At the r2SCAN level, Br1 O2 Pb1 Sb1 (P2<sub>1</sub>/m) shows a volume of the unit cell (Z = 2) of 228.9 Å³. At the r2SCAN level, Co1 La2 Ni2 (C2/m) shows a cell volume V (Z = 4) of 419.4 Å³ and a volume per atom of 20.97 Å³.